First-principles data

## Rb2BO2(OH) in Pnma
r²SCAN results
E above hull: 0.0 meV per atom
E$_{coh}$: 4.65 eV/atom
theoretical density: 3.39 g/cc

## Fr$_2$CeAgI$_6$ in Fm$\bar{3}$m, cubic
r2SCAN+U results
E above hull: 9 meV per atom
theoretical density: 5.17 g/cc

## Sr(HF$_2$)$_2$ in Fddd, orthorhombic
r²SCAN results
E above hull: 0.0 meV per atom
E$_{coh}$: 4.23 eV/atom
theoretical density: 3.19 g/cc

## CsCdMoF6 in Imma
r2SCAN+U results
E above hull: 18 meV per atom
theoretical density: 4.44 g/cc

## Ba$_2$Yb(BO$_3$)$_2$Cl in P2$_1$/m, monoclinic
r²SCAN results
E above hull: 0.0 meV per atom
E$_{coh}$: 6.17 eV/atom
theoretical density: 5.29 g/cc
formation enthalpy with spin-orbit coupling: -3.112 eV/atom

## AcCdIO$_6$ in P312, trigonal
r²SCAN results
E above hull: 0.0 meV per atom
E$_{coh}$: 4.15 eV/atom
theoretical density: 6.76 g/cc
formation enthalpy with spin-orbit coupling: -1.598 eV/atom

## CeSeBr in P2$_1$/c, monoclinic
r2SCAN+rVV10 results
E above hull: 12 meV per atom
E$_{coh}$: 5.03 eV/atom
theoretical density: 5.26 g/cc

## K$_2$SeO$_4$ in Fddd, orthorhombic
r²SCAN results
E above hull: 14 meV per atom
E$_{coh}$: 3.76 eV/atom
theoretical density: 2.87 g/cc
experimental value: K2SeO4 (Pnma): density = 3.07 g/cm³ (298 K)

## NaAc$_5$S$_8$ in I$\bar{4}$, tetragonal
r2SCAN+rVV10 results
E above hull: 0.0 meV per atom
E$_{coh}$: 5.66 eV/atom
theoretical density: 6.46 g/cc
formation enthalpy with spin-orbit coupling: -2.448 eV/atom

## Na$_2$Cu$_2$ThSe$_4$ in C2/m, monoclinic
r²SCAN results
E above hull: 25 meV per atom
E$_{coh}$: 4.10 eV/atom
theoretical density: 5.69 g/cc
formation enthalpy with spin-orbit coupling: -1.213 eV/atom

## Tl$_5$Te$_2$At in I4/mcm, tetragonal
r2SCAN+rVV10 results
E above hull: 0.0 meV per atom
theoretical density: 8.85 g/cc
formation enthalpy with spin-orbit coupling: -0.343 eV/atom

## CaPbGeO$_5$ in C2/c, monoclinic
r²SCAN results
E above hull: 3 meV per atom
E$_{coh}$: 4.82 eV/atom
theoretical density: 6.08 g/cc
formation enthalpy with spin-orbit coupling: -1.911 eV/atom

## RbLiFe$_2$Cl$_6$ in P1, triclinic
r2SCAN+U+rVV10 results
E above hull: 86 meV per atom
theoretical density: 2.70 g/cc

## KMgAlBr$_6$ in P$\bar{3}$1c, trigonal
r2SCAN+rVV10 results
E above hull: 68 meV per atom
E$_{coh}$: 3.26 eV/atom
theoretical density: 3.45 g/cc

## C$_{24}$H$_{10}$Cr$_2$F$_4$O$_{10}$P$_2$ in P$\bar{1}$, triclinic
r2SCAN+rVV10 results
E above hull: 521 meV per atom
E$_{coh}$: 5.38 eV/atom
theoretical density: 1.81 g/cc

## gillespite II (BaFeSi$_4$O$_{10}$)
r2SCAN+U results
E above hull: 0.0 meV per atom
theoretical density: 3.41 g/cc
experimental value: BaFeSi4O10 (gillespite, P4/ncc): density = 3.4 g/cm³

## GdVO$_2$(SeO$_3$)$_2$ in P2$_1$/m, monoclinic
r²SCAN results
E above hull: 0.0 meV per atom
E$_{coh}$: 5.03 eV/atom
theoretical density: 5.14 g/cc

## TlAg$_2$IrBr$_8$ in P2/m, monoclinic
r2SCAN+rVV10 results
E above hull: 1 meV per atom
E$_{coh}$: 2.81 eV/atom
theoretical density: 6.31 g/cc
formation enthalpy with spin-orbit coupling: -0.460 eV/atom

## Cs$_2$PdClF$_3$ in Amm2, orthorhombic
r²SCAN results
E above hull: 0.0 meV per atom
E$_{coh}$: 3.55 eV/atom
theoretical density: 4.21 g/cc

## Cs2KPtO2 in Pnnm
r2SCAN+rVV10 results
E above hull: 55 meV per atom
E$_{coh}$: 3.45 eV/atom
theoretical density: 5.87 g/cc
formation enthalpy with spin-orbit coupling: -1.061 eV/atom

## C$_{16}$H$_{10}$Cl$_2$N$_2$O$_4$ in P2$_1$/c, monoclinic
r2SCAN+rVV10 results
E above hull: 314 meV per atom
E$_{coh}$: 5.22 eV/atom
theoretical density: 1.73 g/cc

## CsAsF$_6$ in R$\bar{3}$, rhombohedral
r²SCAN results
E above hull: 0.0 meV per atom
E$_{coh}$: 3.77 eV/atom
theoretical density: 3.94 g/cc

## Mn$_3$Fe$_3$(PO$_4$)$_4$ in P2$_1$, monoclinic
r2SCAN+U results
E above hull: 11 meV per atom
theoretical density: 3.83 g/cc

## La2SiO4I2 in P-1
r2SCAN+rVV10 results
E above hull: 7 meV per atom
E$_{coh}$: 6.14 eV/atom
theoretical density: 5.17 g/cc
formation enthalpy with spin-orbit coupling: -3.075 eV/atom